First-principles data

compound; symmetry; functional; result
CaHgPH; P6_3mc; DFT-LDA; "cell volume V 141.3 Å³; number of atoms in the cell 8; volume per atom 17.66 Å³"
CaAlSi3; P3m1; r²SCAN; cell volume V (5 atoms) 102.6 Å³